DFT results

BaSrLaBiO₆ in Pc was studied in DFT (r2SCAN), where its isochoric heat capacity (50 K) equals 53 J/(mol K), its isochoric heat capacity (100 K) equals 113 J/(mol K), its isochoric heat capacity (200 K) equals 182 J/(mol K), its isochoric heat capacity (298 K) equals 212 J/(mol K), its isochoric heat capacity (600 K) equals 239 J/(mol K) and its isochoric heat capacity (1000 K) equals 245 J/(mol K). As₂Te₂S in P1̄ was studied in r2SCAN+rVV10, where its isochoric heat capacity (50 K) equals 55.0 J/(mol K), its isochoric heat capacity (100 K) equals 88.0 J/(mol K), its isochoric heat capacity (200 K) equals 111.5 J/(mol K), its isochoric heat capacity (298 K) equals 118.0 J/(mol K), its isochoric heat capacity (600 K) equals 123.0 J/(mol K) and its isochoric heat capacity (1000 K) equals 124.0 J/(mol K). CsCuO2 in Cmcm was studied in DFT (r2SCAN), where its isochoric heat capacity (50 K) equals 30.4 J/(mol K), its isochoric heat capacity (100 K) equals 48.0 J/(mol K), its isochoric heat capacity (200 K) equals 68.0 J/(mol K), its isochoric heat capacity (298 K) equals 80.4 J/(mol K), its isochoric heat capacity (600 K) equals 93.6 J/(mol K) and its isochoric heat capacity (1000 K) equals 97.6 J/(mol K). Within DFT (r2SCAN), Ta₃AlC₂ MAX phase is found to have an isochoric heat capacity (50 K) of 21.6 J/(mol K), an isochoric heat capacity (100 K) of 60.0 J/(mol K), an isochoric heat capacity (200 K) of 96.0 J/(mol K), an isochoric heat capacity (298 K) of 116.4 J/(mol K), an isochoric heat capacity (600 K) of 138.6 J/(mol K) and an isochoric heat capacity (1000 K) of 145.2 J/(mol K). BaAg₂O₄ in I4₁/a was studied in DFT (r2SCAN), where its isochoric heat capacity (50 K) equals 32.9 J/(mol K), its isochoric heat capacity (100 K) equals 70.7 J/(mol K), its isochoric heat capacity (200 K) equals 117.6 J/(mol K), its isochoric heat capacity (298 K) equals 141.4 J/(mol K), its isochoric heat capacity (600 K) equals 164.5 J/(mol K) and its isochoric heat capacity (1000 K) equals 170.8 J/(mol K). Ba₃NiON₂ in P4/mmm was studied in DFT (r2SCAN), where its isochoric heat capacity (50 K) equals 58.8 J/(mol K), its isochoric heat capacity (100 K) equals 107.8 J/(mol K), its isochoric heat capacity (200 K) equals 142.8 J/(mol K), its isochoric heat capacity (298 K) equals 156.1 J/(mol K), its isochoric heat capacity (600 K) equals 168.7 J/(mol K) and its isochoric heat capacity (1000 K) equals 172.2 J/(mol K). CeFe2Si2 in I4/mmm was studied in DFT (r2SCAN), where its isochoric heat capacity (50 K) equals 23.0 J/(mol K), its isochoric heat capacity (100 K) equals 62.0 J/(mol K), its isochoric heat capacity (200 K) equals 99.5 J/(mol K), its isochoric heat capacity (298 K) equals 112.0 J/(mol K), its isochoric heat capacity (600 K) equals 121.5 J/(mol K) and its isochoric heat capacity (1000 K) equals 123.5 J/(mol K). CsAu3Se2 in P-3m1 was studied in r2SCAN+rVV10, where its isochoric heat capacity (50 K) equals 91.8 J/(mol K), its isochoric heat capacity (100 K) equals 121.8 J/(mol K), its isochoric heat capacity (200 K) equals 140.4 J/(mol K), its isochoric heat capacity (298 K) equals 145.2 J/(mol K), its isochoric heat capacity (600 K) equals 148.8 J/(mol K) and its isochoric heat capacity (1000 K) equals 149.4 J/(mol K). Within r2SCAN+rVV10, Rb₃NaTh₂S₆ in C2/m is found to have an isochoric heat capacity (50 K) of 109 J/(mol K), an isochoric heat capacity (100 K) of 204 J/(mol K), an isochoric heat capacity (200 K) of 266 J/(mol K), an isochoric heat capacity (298 K) of 283 J/(mol K), an isochoric heat capacity (600 K) of 295 J/(mol K) and an isochoric heat capacity (1000 K) of 298 J/(mol K). Within DFT (r2SCAN), La₂CuInS₅ in Cmc2₁ is found to have an isochoric heat capacity (50 K) of 63.9 J/(mol K), an isochoric heat capacity (100 K) of 136.8 J/(mol K), an isochoric heat capacity (200 K) of 193.5 J/(mol K), an isochoric heat capacity (298 K) of 209.7 J/(mol K), an isochoric heat capacity (600 K) of 220.5 J/(mol K) and an isochoric heat capacity (1000 K) of 223.2 J/(mol K). Within r2SCAN+U, AgCr(PO₄)₂ in P1̄ is found to have an isochoric heat capacity (50 K) of 29 J/(mol K), an isochoric heat capacity (100 K) of 77 J/(mol K), an isochoric heat capacity (200 K) of 152 J/(mol K), an isochoric heat capacity (298 K) of 198 J/(mol K), an isochoric heat capacity (600 K) of 262 J/(mol K) and an isochoric heat capacity (1000 K) of 284 J/(mol K). Within DFT (r2SCAN), Cu2SiSe3 in Cmc21 is found to have an isochoric heat capacity (50 K) of 48.6 J/(mol K), an isochoric heat capacity (100 K) of 93.6 J/(mol K), an isochoric heat capacity (200 K) of 127.8 J/(mol K), an isochoric heat capacity (298 K) of 138.6 J/(mol K), an isochoric heat capacity (600 K) of 146.4 J/(mol K) and an isochoric heat capacity (1000 K) of 148.8 J/(mol K). Within r2SCAN+U, SrCo(SeO₄)₂ in R3̄ is found to have an isochoric heat capacity (50 K) of 50 J/(mol K), an isochoric heat capacity (100 K) of 110 J/(mol K), an isochoric heat capacity (200 K) of 182 J/(mol K), an isochoric heat capacity (298 K) of 222 J/(mol K), an isochoric heat capacity (600 K) of 272 J/(mol K) and an isochoric heat capacity (1000 K) of 288 J/(mol K). Within DFT (r2SCAN), Cu₂CdSnSe₂S₂ in Fmm2 is found to have an isochoric heat capacity (50 K) of 72.8 J/(mol K), an isochoric heat capacity (100 K) of 131.2 J/(mol K), an isochoric heat capacity (200 K) of 175.2 J/(mol K), an isochoric heat capacity (298 K) of 188.0 J/(mol K), an isochoric heat capacity (600 K) of 196.8 J/(mol K) and an isochoric heat capacity (1000 K) of 198.4 J/(mol K). Within DFT (r2SCAN), NaLiBeF₄ in Pnma is found to have an isochoric heat capacity (50 K) of 19.6 J/(mol K), an isochoric heat capacity (100 K) of 59.5 J/(mol K), an isochoric heat capacity (200 K) of 109.9 J/(mol K), an isochoric heat capacity (298 K) of 134.4 J/(mol K), an isochoric heat capacity (600 K) of 161.0 J/(mol K) and an isochoric heat capacity (1000 K) of 169.4 J/(mol K). Within DFT (r2SCAN), half-Heusler TmNiBi is found to have an isochoric heat capacity (50 K) of 30.6 J/(mol K), an isochoric heat capacity (100 K) of 57.0 J/(mol K), an isochoric heat capacity (200 K) of 69.6 J/(mol K), an isochoric heat capacity (298 K) of 72.3 J/(mol K), an isochoric heat capacity (600 K) of 74.1 J/(mol K) and an isochoric heat capacity (1000 K) of 74.7 J/(mol K). MnV₃S₈ in P6₃mc was studied in DFT (r2SCAN), where its isochoric heat capacity (50 K) equals 44 J/(mol K), its isochoric heat capacity (100 K) equals 136 J/(mol K), its isochoric heat capacity (200 K) equals 234 J/(mol K), its isochoric heat capacity (298 K) equals 266 J/(mol K), its isochoric heat capacity (600 K) equals 290 J/(mol K) and its isochoric heat capacity (1000 K) equals 296 J/(mol K). La₂CuN₂F₂ in I4/mmm was studied in DFT (r2SCAN), where its isochoric heat capacity (50 K) equals 30.8 J/(mol K), its isochoric heat capacity (100 K) equals 82.6 J/(mol K), its isochoric heat capacity (200 K) equals 134.4 J/(mol K), its isochoric heat capacity (298 K) equals 153.3 J/(mol K), its isochoric heat capacity (600 K) equals 168.7 J/(mol K) and its isochoric heat capacity (1000 K) equals 172.2 J/(mol K). Ag5BS4 in Pmmn was studied in DFT (r2SCAN), where its isochoric heat capacity (50 K) equals 95 J/(mol K), its isochoric heat capacity (100 K) equals 152 J/(mol K), its isochoric heat capacity (200 K) equals 203 J/(mol K), its isochoric heat capacity (298 K) equals 223 J/(mol K), its isochoric heat capacity (600 K) equals 242 J/(mol K) and its isochoric heat capacity (1000 K) equals 247 J/(mol K). double perovskite Sr₂AlTaO₆ was studied in DFT (r2SCAN), where its isochoric heat capacity (50 K) equals 32 J/(mol K), its isochoric heat capacity (100 K) equals 85 J/(mol K), its isochoric heat capacity (200 K) equals 155 J/(mol K), its isochoric heat capacity (298 K) equals 192 J/(mol K), its isochoric heat capacity (600 K) equals 231 J/(mol K) and its isochoric heat capacity (1000 K) equals 242 J/(mol K). Within DFT (r2SCAN), Ag2MgSnS4 in P-42m is found to have an isochoric heat capacity (50 K) of 67.2 J/(mol K), an isochoric heat capacity (100 K) of 116.0 J/(mol K), an isochoric heat capacity (200 K) of 166.4 J/(mol K), an isochoric heat capacity (298 K) of 182.4 J/(mol K), an isochoric heat capacity (600 K) of 195.2 J/(mol K) and an isochoric heat capacity (1000 K) of 197.6 J/(mol K). Within r2SCAN+rVV10, LiTl2CuSe4 in I-4 is found to have an isochoric heat capacity (50 K) of 83.2 J/(mol K), an isochoric heat capacity (100 K) of 138.4 J/(mol K), an isochoric heat capacity (200 K) of 177.6 J/(mol K), an isochoric heat capacity (298 K) of 188.8 J/(mol K), an isochoric heat capacity (600 K) of 196.8 J/(mol K) and an isochoric heat capacity (1000 K) of 198.4 J/(mol K). tau-boride Ti₃Ni₂₀B₆ was studied in DFT (r2SCAN), where its isochoric heat capacity (50 K) equals 75 J/(mol K), its isochoric heat capacity (100 K) equals 287 J/(mol K), its isochoric heat capacity (200 K) equals 519 J/(mol K), its isochoric heat capacity (298 K) equals 612 J/(mol K), its isochoric heat capacity (600 K) equals 690 J/(mol K) and its isochoric heat capacity (1000 K) equals 710 J/(mol K). apatite-type Ba₂La₃Si₃O₁₂F was studied in DFT (r2SCAN), where its isochoric heat capacity (50 K) equals 84 J/(mol K), its isochoric heat capacity (100 K) equals 195 J/(mol K), its isochoric heat capacity (200 K) equals 321 J/(mol K), its isochoric heat capacity (298 K) equals 391 J/(mol K), its isochoric heat capacity (600 K) equals 477 J/(mol K) and its isochoric heat capacity (1000 K) equals 504 J/(mol K).